Simulation summary

MACE-MPA-0 (machine-learned potential) predicts that tetragonal ZnCdTe$_2$ (I$\bar{4}$2d, #122) has a unit cell volume of 529.3 Å³ and a number of formula units Z of 4.

r2SCAN gives CuAsSe (P-3m1) a unit cell volume (6 atoms) of 128.8 Å³.

SCAN gives half-Heusler lithium magnesium nitride a unit cell volume of 121.0 Å³ and a number of atoms in the cell of 12.

optB88-vdW gives orthorhombic W$_2$C (tungsten semicarbide) (Pnnm, #58) a unit cell volume of 75.36 Å³, a number of atoms in the cell of 6 and a volume per atom of 12.56 Å³.

PBEsol predicts that Nb2CoNi3 (P63/mmc) has a unit cell volume (Z = 2) of 149.5 Å³ and a volume per atom of 12.46 Å³.

PET-OMAD-S (machine-learned potential) predicts that tetragonal RbMgAs (P4/nmm, #129) has a unit cell volume (Z = 2) of 168.5 Å³.

LDA gives tetragonal AgBTe$_2$ (I$\bar{4}$2d, #122) a unit cell volume (16 atoms) of 372.7 Å³ and a volume per atom of 23.29 Å³.

r2SCAN gives beta-SrCN2 (R-3m) a unit cell volume (hexagonal axes) of 207.0 Å³, a number of formula units Z of 3 and a volume per atom of 17.25 Å³.

MACE-MPA-0 (machine-learned potential) gives tetragonal HfZr$_2$NbO$_8$ (I$\bar{4}$, #82) a unit cell volume (24 atoms) of 276.1 Å³ and a volume per atom of 11.51 Å³.

r2SCAN predicts that B2 NiTi (Pm$\bar{3}$m, #221) has a unit cell volume (2 atoms) of 26.71 Å³.

PET-OMat-S (machine-learned potential) predicts that cubic Cs$_2$MoNaF$_6$ (Fm$\bar{3}$m, #225) has a unit cell volume of 737.2 Å³, a number of atoms in the cell of 40 and a volume per atom of 18.43 Å³.

vdW-DF3-opt2 gives ScMn$_2$ Laves phase a unit cell volume of 162.8 Å³ and a number of formula units Z of 4.

r2SCAN predicts that orthorhombic AlZr$_6$N$_4$ (Cmcm, #63) has a unit cell volume (Z = 4) of 633.6 Å³.

r2SCAN+rVV10 gives hexagonal vanadium disilicide a unit cell volume (9 atoms) of 112.0 Å³.

r2SCAN predicts that monoclinic Y$_2$MnO$_5$ (C2/m, #12) has a unit cell volume of 409.6 Å³ and a number of atoms in the cell of 32.

PBE predicts that trigonal Ga$_2$PSb (P3m1, #156) has a unit cell volume of 101.0 Å³, a number of atoms in the cell of 4 and a volume per atom of 25.26 Å³.

PBEsol gives tetragonal AgZnGa (I4mm, #107) a unit cell volume (Z = 2) of 95.42 Å³ and a volume per atom of 15.90 Å³.

r2SCAN predicts that tetragonal Mn$_2$Co$_4$GaAl (P4/mmm, #123) has a unit cell volume of 91.12 Å³ and a number of formula units Z of 1.

LDA gives zincblende magnesium selenide a unit cell volume (Z = 4) of 202.5 Å³.

r2SCAN gives Y6MgIn (P4/mmm) a unit cell volume of 239.2 Å³ and a number of atoms in the cell of 8.

PBEsol gives orthorhombic Ti$_3$Se (Cmcm, #63) a unit cell volume (16 atoms) of 252.9 Å³.

r2SCAN predicts that monoclinic Sr$_2$PdNpO$_6$ (C2/m, #12) has a unit cell volume of 299.8 Å³, a number of formula units Z of 2 and a volume per atom of 14.99 Å³.

LDA predicts that trigonal Fe$_3$Al$_2$Si (P$\bar{3}$m1, #164) (remark: doubtful) has a unit cell volume of 63.80 Å³ and a number of formula units Z of 1.

AM05 gives tetragonal AgCuHgGeS$_4$ (I$\bar{4}$, #82) a unit cell volume of 336.8 Å³ and a number of atoms in the cell of 16.

rSCAN predicts that RbSiH3 (P21/m) has a unit cell volume (10 atoms) of 181.4 Å³.

SG4 gives LaCsSTe (R3m) a unit cell volume (hexagonal axes, Z = 3) of 433.3 Å³.

r2SCAN+U gives monoclinic MnSbO$_2$(OH) (Cc, #9) a unit cell volume of 310.1 Å³, a number of atoms in the cell of 24 and a volume per atom of 12.92 Å³.

SevenNet-l3i5 (machine-learned potential) gives UFe6Ge6 (P6/mmm) a unit cell volume of 184.7 Å³ and a number of atoms in the cell of 13.

r2SCAN predicts that cubic Rb$_2$AuNiF$_6$ (Fm$\bar{3}$m, #225) has a unit cell volume of 611.0 Å³ and a number of atoms in the cell of 40.

r2SCAN+U+rVV10 predicts that trigonal Cs$_2$SrMnBr$_6$ (P$\bar{3}$m1, #164) has a unit cell volume (Z = 1) of 365.2 Å³.

r2SCAN gives RbSbTeO6 (Imma) a unit cell volume (36 atoms) of 527.4 Å³.

r2SCAN predicts that rock-salt InAs (Fm-3m) has a unit cell volume of 183.7 Å³ and a number of formula units Z of 4.